First-principles data

## Li4Ta3NbO12 (R3)
PBEsol results
cell volume V (hexagonal axes): 629.6 Å³
number of formula units Z: 3

## InNa4Br5 (I4/m)
PBEsol results
cell volume V (20 atoms): 561.7 Å³